Computed values

r²SCAN predicts that monoclinic Zr3BS2 (space group C2/m) has a real permittivity ε′ at 633 nm of 4.4 and an imaginary part of the relative permittivity at 633 nm of 12.